According to r2SCAN, W5Zn4CuBa10O30 in C2/m, #12 has a ΔH_f of -2.66 eV atom⁻¹.

At the r2SCAN level, Ni2Y2La in C2/c, #15 shows a ΔH_f of -0.24 eV atom⁻¹.

According to HSE06+D3, MgCuAgSiTe4 in I-4, #82 has a ΔH_f of -0.31 eV atom⁻¹.

At the r2SCAN level, ZrAsO4 in Cm, #8 shows a ΔH_f of -2.49 eV atom⁻¹.

According to HSE06, InRh in P213, #198 has a ΔH_f of -0.52 eV atom⁻¹.

According to SevenNet-l3i5 (machine-learned potential), Ca3MgO12 in C2 has a ΔH_f of -1.29 eV atom⁻¹.

According to r2SCAN, Ga4BaSb2O12 in I4/m, #87 has a ΔH_f of -2.09 eV atom⁻¹.

At the PBEsol level, Zn3Se2Te in P3m1 shows a ΔH_f of -0.55 eV atom⁻¹.

According to r2SCAN, LaScAl4 in Pmma has a ΔH_f of -0.50 eV atom⁻¹.

According to HSE06, GaFeBi2O6 in P1, #1 has a ΔH_f of -1.47 eV atom⁻¹.

According to r2SCAN, Fe4YGe2 in Pnnm, #58 (no spin) has a ΔH_f of 0.08 eV atom⁻¹.

According to r2SCAN+rVV10, BiSb3Te3 in R-3m, #166 has a ΔH_f of -0.14 eV atom⁻¹.

According to LDA, KCsS in R-3m, #166 has a ΔH_f of -1.15 eV atom⁻¹.

According to HSE06, CuHg2InSe4 in Cm has a ΔH_f of -0.43 eV atom⁻¹.

At the r2SCAN+rVV10 level, FrCeTe2 in R-3m shows a ΔH_f of -1.64 eV atom⁻¹.

According to r2SCAN, Au2AsP2 in C2/m, #12 has a ΔH_f of -0.16 eV atom⁻¹.

At the r2SCAN+SOC level, NbHfN in Pmn21, #31 shows a ΔH_f of -1.22 eV atom⁻¹.

At the r2SCAN level, CoThEr in P21/m, #11 shows a ΔH_f of -0.09 eV atom⁻¹.

According to r2SCAN, a random alloy of Ti0.25Sc0.75Rh3 in Pm-3m has a ΔH_f of -0.65 eV atom⁻¹.

According to r2SCAN+D3, ZrTe3O8 in Ia-3, #206 has a ΔH_f of -1.78 eV atom⁻¹.

At the PBEsol level, InCaSiH in P3m1, #156 shows a ΔH_f of -0.27 eV atom⁻¹.

At the r2SCAN+rVV10 level, Ca3SbAs in Cmce, #64 shows a ΔH_f of -1.21 eV atom⁻¹.

According to r2SCAN, Zn7O6S in P63, #173 has a ΔH_f of -1.51 eV atom⁻¹.

According to r2SCAN, Nb2V3W in R-3m has a ΔH_f of -0.09 eV atom⁻¹.